Computed values

Q: What does r2SCAN+rVV10 give for Er5Sb3 (No. 62)?
A: The plasma frequency is 1.37 eV, the Fermi-surface rms average of v_F is 1.73 ×10⁵ m/s, the ρλ is 49.5 ×10⁻¹⁶ Ω m², the min. plasma freq. is 1.28 eV, the ħω_p (max) is 1.41 eV and the ρλ product along the best axis is 44.1 ×10⁻¹⁶ Ω m².

Q: What does r2SCAN give for NiCuZn (No. 107)?
A: The plasma frequency is 6.45 eV, the Fermi-surface rms average of v_F is 7.34 ×10⁵ m/s, the ρλ is 9.00 ×10⁻¹⁶ Ω m², the min. plasma freq. is 6.12 eV, the ħω_p (max) is 7.07 eV and the ρλ product along the best axis is 8.32 ×10⁻¹⁶ Ω m².

Task: estimate the r2SCAN result for Hf3TiPt2N (Immm).
Answer: plasma frequency 2.80 eV, Fermi-surface rms average of v_F 3.71 ×10⁵ m/s, ρλ 25.9 ×10⁻¹⁶ Ω m², min. plasma freq. 1.49 eV, ħω_p (max) 3.69 eV and ρλ product along the best axis 17.8 ×10⁻¹⁶ Ω m²

Task: estimate the r2SCAN result for Sr2PdCuIn4 (No. 38).
Answer: plasma frequency 4.21 eV, Fermi-surface rms average of v_F 6.51 ×10⁵ m/s, ρλ 19.5 ×10⁻¹⁶ Ω m², min. plasma freq. 3.79 eV, ħω_p (max) 4.45 eV and ρλ product along the best axis 17.3 ×10⁻¹⁶ Ω m²

Q: What does r2SCAN give for NbNi3Pd2 (No. 65)?
A: The plasma frequency is 3.61 eV, the Fermi-surface rms average of v_F is 3.36 ×10⁵ m/s, the ρλ is 14.4 ×10⁻¹⁶ Ω m², the min. plasma freq. is 2.91 eV, the ħω_p (max) is 4.14 eV and the ρλ product along the best axis is 11.6 ×10⁻¹⁶ Ω m².

Task: estimate the r2SCAN result for La3Mg2 (No. 139).
Answer: plasma frequency 2.55 eV, Fermi-surface rms average of v_F 3.07 ×10⁵ m/s, ρλ 25.1 ×10⁻¹⁶ Ω m², min. plasma freq. 0.94 eV, ħω_p (max) 3.06 eV and ρλ product along the best axis 18.1 ×10⁻¹⁶ Ω m²

Task: estimate the r2SCAN result for La3Cu2Ag (No. 164).
Answer: plasma frequency 4.60 eV, Fermi-surface rms average of v_F 5.50 ×10⁵ m/s, ρλ 13.3 ×10⁻¹⁶ Ω m², min. plasma freq. 4.36 eV, ħω_p (max) 4.72 eV and ρλ product along the best axis 12.5 ×10⁻¹⁶ Ω m²

Task: estimate the r2SCAN result for BaAgO2 (No. 63).
Answer: plasma frequency 3.19 eV, Fermi-surface rms average of v_F 6.70 ×10⁵ m/s, ρλ 32.3 ×10⁻¹⁶ Ω m², min. plasma freq. 0.23 eV, ħω_p (max) 5.52 eV and ρλ product along the best axis 10.8 ×10⁻¹⁶ Ω m²

Q: What does r2SCAN give for Mg6RhPd5 (No. 65)?
A: The plasma frequency is 5.33 eV, the Fermi-surface rms average of v_F is 7.29 ×10⁵ m/s, the ρλ is 14.9 ×10⁻¹⁶ Ω m², the min. plasma freq. is 4.80 eV, the ħω_p (max) is 5.62 eV and the ρλ product along the best axis is 13.8 ×10⁻¹⁶ Ω m².

Q: What does r2SCAN give for Zr3NiAs2 (No. 62)?
A: The plasma frequency is 2.60 eV, the Fermi-surface rms average of v_F is 3.06 ×10⁵ m/s, the ρλ is 23.7 ×10⁻¹⁶ Ω m², the min. plasma freq. is 1.61 eV, the ħω_p (max) is 3.43 eV and the ρλ product along the best axis is 13.4 ×10⁻¹⁶ Ω m².

Q: What does r2SCAN give for Fe3PdP8 (P2/m)?
A: The plasma frequency is 2.30 eV, the Fermi-surface rms average of v_F is 4.80 ×10⁵ m/s, the ρλ is 45.6 ×10⁻¹⁶ Ω m², the min. plasma freq. is 1.00 eV, the ħω_p (max) is 3.39 eV and the ρλ product along the best axis is 21.1 ×10⁻¹⁶ Ω m².

Q: What does r2SCAN+rVV10 give for BaSrCuAl (No. 160)?
A: The plasma frequency is 2.75 eV, the Fermi-surface rms average of v_F is 3.20 ×10⁵ m/s, the ρλ is 26.5 ×10⁻¹⁶ Ω m², the min. plasma freq. is 1.84 eV, the ħω_p (max) is 3.11 eV and the ρλ product along the best axis is 21.5 ×10⁻¹⁶ Ω m².

Q: What does r2SCAN give for Gd2Sc2Ge2O (No. 139)?
A: The plasma frequency is 2.25 eV, the Fermi-surface rms average of v_F is 3.80 ×10⁵ m/s, the ρλ is 38.2 ×10⁻¹⁶ Ω m², the min. plasma freq. is 1.83 eV, the ħω_p (max) is 2.44 eV and the ρλ product along the best axis is 33.6 ×10⁻¹⁶ Ω m².

Task: estimate the r2SCAN result for Y4Mg3Pt (No. 123).
Answer: plasma frequency 2.99 eV, Fermi-surface rms average of v_F 3.55 ×10⁵ m/s, ρλ 20.9 ×10⁻¹⁶ Ω m², min. plasma freq. 2.82 eV, ħω_p (max) 3.08 eV and ρλ product along the best axis 20.2 ×10⁻¹⁶ Ω m²

Task: estimate the r2SCAN result for Zr3Pd2CuAl3 (No. 189).
Answer: plasma frequency 2.64 eV, Fermi-surface rms average of v_F 3.01 ×10⁵ m/s, ρλ 22.7 ×10⁻¹⁶ Ω m², min. plasma freq. 1.86 eV, ħω_p (max) 3.75 eV and ρλ product along the best axis 12.5 ×10⁻¹⁶ Ω m²

Q: What does r2SCAN give for Au3AlBi2 (No. 6)?
A: The plasma frequency is 6.42 eV, the Fermi-surface rms average of v_F is 9.98 ×10⁵ m/s, the ρλ is 12.6 ×10⁻¹⁶ Ω m², the min. plasma freq. is 5.20 eV, the ħω_p (max) is 7.07 eV and the ρλ product along the best axis is 10.8 ×10⁻¹⁶ Ω m².

Task: estimate the r2SCAN result for ZrOsGe (No. 189).
Answer: plasma frequency 4.04 eV, Fermi-surface rms average of v_F 4.76 ×10⁵ m/s, ρλ 15.9 ×10⁻¹⁶ Ω m², min. plasma freq. 2.32 eV, ħω_p (max) 6.19 eV and ρλ product along the best axis 7.57 ×10⁻¹⁶ Ω m²

Task: estimate the r2SCAN+rVV10 result for Y5CuBi3 (No. 189).
Answer: plasma frequency 2.35 eV, Fermi-surface rms average of v_F 2.79 ×10⁵ m/s, ρλ 27.4 ×10⁻¹⁶ Ω m², min. plasma freq. 1.78 eV, ħω_p (max) 3.20 eV and ρλ product along the best axis 16.8 ×10⁻¹⁶ Ω m²

Q: What does r2SCAN give for Ti3CoZn (P21/m)?
A: The plasma frequency is 2.21 eV, the Fermi-surface rms average of v_F is 2.15 ×10⁵ m/s, the ρλ is 23.5 ×10⁻¹⁶ Ω m², the min. plasma freq. is 1.37 eV, the ħω_p (max) is 3.02 eV and the ρλ product along the best axis is 13.3 ×10⁻¹⁶ Ω m².

Q: What does r2SCAN give for CaLaN4 (No. 5)?
A: The plasma frequency is 4.86 eV, the Fermi-surface rms average of v_F is 5.20 ×10⁵ m/s, the ρλ is 11.4 ×10⁻¹⁶ Ω m², the min. plasma freq. is 2.94 eV, the ħω_p (max) is 5.59 eV and the ρλ product along the best axis is 8.63 ×10⁻¹⁶ Ω m².

Q: What does r2SCAN give for Sr2Pt6GaB (No. 166)?
A: The plasma frequency is 3.60 eV, the Fermi-surface rms average of v_F is 5.22 ×10⁵ m/s, the ρλ is 21.0 ×10⁻¹⁶ Ω m², the min. plasma freq. is 2.90 eV, the ħω_p (max) is 3.90 eV and the ρλ product along the best axis is 18.7 ×10⁻¹⁶ Ω m².

Task: estimate the r2SCAN result for MgWB4 (No. 191).
Answer: plasma frequency 5.20 eV, Fermi-surface rms average of v_F 8.42 ×10⁵ m/s, ρλ 15.6 ×10⁻¹⁶ Ω m², min. plasma freq. 3.26 eV, ħω_p (max) 5.94 eV and ρλ product along the best axis 12.1 ×10⁻¹⁶ Ω m²

Task: estimate the r2SCAN result for Nb2FeSi2 (No. 12).
Answer: plasma frequency 1.77 eV, Fermi-surface rms average of v_F 1.83 ×10⁵ m/s, ρλ 31.1 ×10⁻¹⁶ Ω m², min. plasma freq. 1.61 eV, ħω_p (max) 1.95 eV and ρλ product along the best axis 26.3 ×10⁻¹⁶ Ω m²

Task: estimate the r2SCAN result for RhCuZn3 (No. 63).
Answer: plasma frequency 5.62 eV, Fermi-surface rms average of v_F 7.88 ×10⁵ m/s, ρλ 12.7 ×10⁻¹⁶ Ω m², min. plasma freq. 5.04 eV, ħω_p (max) 6.15 eV and ρλ product along the best axis 11.2 ×10⁻¹⁶ Ω m²

Q: What does r2SCAN give for Sc3NiCu2Zn3 (P-62m)?
A: The plasma frequency is 4.47 eV, the Fermi-surface rms average of v_F is 4.02 ×10⁵ m/s, the ρλ is 11.0 ×10⁻¹⁶ Ω m², the min. plasma freq. is 3.88 eV, the ħω_p (max) is 5.46 eV and the ρλ product along the best axis is 7.12 ×10⁻¹⁶ Ω m².

Task: estimate the r2SCAN result for Y4Se7 (No. 111).
Answer: plasma frequency 4.02 eV, Fermi-surface rms average of v_F 11.5 ×10⁵ m/s, ρλ 37.3 ×10⁻¹⁶ Ω m², min. plasma freq. 0.74 eV, ħω_p (max) 4.90 eV and ρλ product along the best axis 25.5 ×10⁻¹⁶ Ω m²

Task: estimate the r2SCAN result for Zr2ZnP (No. 11).
Answer: plasma frequency 3.47 eV, Fermi-surface rms average of v_F 4.31 ×10⁵ m/s, ρλ 18.4 ×10⁻¹⁶ Ω m², min. plasma freq. 2.18 eV, ħω_p (max) 4.73 eV and ρλ product along the best axis 10.0 ×10⁻¹⁶ Ω m²

Q: What does r2SCAN give for Sc5TiRh6 (Cmmm)?
A: The plasma frequency is 4.16 eV, the Fermi-surface rms average of v_F is 4.58 ×10⁵ m/s, the ρλ is 14.3 ×10⁻¹⁶ Ω m², the min. plasma freq. is 3.89 eV, the ħω_p (max) is 4.47 eV and the ρλ product along the best axis is 12.6 ×10⁻¹⁶ Ω m².

Task: estimate the r2SCAN+rVV10 result for Rb4NaCe3Se8 (No. 166).
Answer: plasma frequency 0.09 eV, Fermi-surface rms average of v_F 0.08 ×10⁵ m/s, ρλ 587 ×10⁻¹⁶ Ω m², min. plasma freq. 0.01 eV, ħω_p (max) 0.11 eV and ρλ product along the best axis 398 ×10⁻¹⁶ Ω m²

Task: estimate the r2SCAN result for Tb3Ni19B10 (No. 12).
Answer: plasma frequency 2.06 eV, Fermi-surface rms average of v_F 1.78 ×10⁵ m/s, ρλ 22.4 ×10⁻¹⁶ Ω m², min. plasma freq. 1.86 eV, ħω_p (max) 2.21 eV and ρλ product along the best axis 19.8 ×10⁻¹⁶ Ω m²

Q: What does r2SCAN+rVV10 give for AgTe (No. 12)?
A: The plasma frequency is 3.95 eV, the Fermi-surface rms average of v_F is 6.96 ×10⁵ m/s, the ρλ is 23.2 ×10⁻¹⁶ Ω m², the min. plasma freq. is 3.29 eV, the ħω_p (max) is 4.61 eV and the ρλ product along the best axis is 19.6 ×10⁻¹⁶ Ω m².

Task: estimate the r2SCAN result for Ni2Rh3Pt8 (No. 2).
Answer: plasma frequency 4.18 eV, Fermi-surface rms average of v_F 2.80 ×10⁵ m/s, ρλ 8.91 ×10⁻¹⁶ Ω m², min. plasma freq. 3.82 eV, ħω_p (max) 4.42 eV and ρλ product along the best axis 8.02 ×10⁻¹⁶ Ω m²